Simulation summary

Ga3BN3P (P3m1) by rSCAN → unit cell volume 92.74 Å³, number of atoms in the cell 8
GeBi2Sb2Se7 (P3m1) by rVV10 → unit cell volume 337.8 Å³, number of formula units Z 1